Calculated properties

| formula | space group | theory | result |
|---|---|---|---|
| Rb2TeBr4I2 | No. 87 | PET-MAD-S 1.6+D3(BJ) (machine-learned potential) | cell volume 668.1 Å³; number of formula units Z 2 |
| Hf2Co2Cu | P4/mbm | AM05 | cell volume (Z = 2) 146.1 Å³; volume per atom 14.61 Å³ |
| KSr2Nb3O10 | P4/mmm | r²SCAN+D3(BJ)-ATM | cell volume (Z = 1) 232.0 Å³ |
| In2SbBi | I-42d | HSE06 | cell volume (16 atoms) 587.3 Å³; volume per atom 36.70 Å³ |
| Sc5Sb4Se | No. 71 | r2SCAN | cell volume (20 atoms) 489.1 Å³ |
| Sr2TiOsS6 | No. 87 | PW91 | cell volume (Z = 2) 419.0 Å³ |
| rock-salt MgSe | Fm-3m | MACE-MPA-0+D3(BJ) (machine-learned potential) | cell volume 159.1 Å³; number of atoms in the cell 8 |
| Sn2Se3S | Fmm2 | r2SCAN | cell volume 602.5 Å³; number of atoms in the cell 24 |
| AgCdCO3H | No. 187 | r2SCAN | cell volume 84.99 Å³; number of formula units Z 1 |
| LaCuOTe | P4/nmm | rev-vdW-DF2 | cell volume (Z = 2) 161.6 Å³; volume per atom 20.20 Å³ |
| L10 PdZn | No. 123 | RPBE | cell volume 29.65 Å³; number of atoms in the cell 2 |
| Rh2In3 | No. 164 | HSE03 | cell volume (5 atoms) 95.69 Å³ |
| Y2Sc2BiTe3 | Cmmm | vdW-DF-cx | cell volume (Z = 2) 437.0 Å³ |
| TiPtSe2Te2 | No. 6 | PBE+D3(BJ) | cell volume 136.4 Å³; number of formula units Z 1 |
| TmMn6GaGe5 | No. 35 | r2SCAN | cell volume 403.8 Å³; number of formula units Z 2 |
| ScYAl2N4 | No. 6 | PBE | cell volume (Z = 1) 107.9 Å³; volume per atom 13.49 Å³ |
| Ag2TaAsO6 | No. 2 | r2SCAN | cell volume (Z = 2) 289.0 Å³; volume per atom 14.45 Å³ |
| Sm2Cr2Fe15 | R-3m | r2SCAN | cell volume (hexagonal axes) 794.0 Å³; number of atoms in the cell 57; volume per atom 13.93 Å³ |
| BaRuAs | No. 129 | r²SCAN+SOC | cell volume 174.8 Å³; number of atoms in the cell 6 |
| FeNiP | Pnma | r2SCAN | cell volume 133.3 Å³; number of atoms in the cell 12 |
| Sr2TiReO6 | P4/mmm | r²SCAN+U | cell volume 122.3 Å³; number of formula units Z 1 |
| Ag2HgSiSe2S2 | No. 5 | r2SCAN | cell volume 381.9 Å³; number of formula units Z 2 |
| TiPtSi | Pnma | PBEsol | cell volume 174.5 Å³; number of atoms in the cell 12 |
| Yb2HfTa2C5 | No. 10 | r2SCAN | cell volume 257.8 Å³; number of atoms in the cell 20 |